With r2SCAN+rVV10, we obtain for Ru2PdPtO8 (Immm) a unit-cell volume of 253.3 Å³ and a number of formula units Z of 2.
Calculations on Sr3Bi2Fe2O9 (Fmm2) with r2SCAN meta-GGA yield a unit cell volume of 958.7 Å³, a number of atoms in the cell of 64 and a volume per atom of 14.98 Å³.
With r2SCAN+rVV10, we obtain for Ge3Ir2Te3 (R-3) a unit-cell volume (hexagonal axes) of 1086 Å³ and a number of atoms in the cell of 48.
Calculations on Ba2Ca2Au4As3P (Cm) with PET-OMAD-S (machine-learned potential) yield a cell volume of 568.1 Å³ and a number of formula units Z of 2.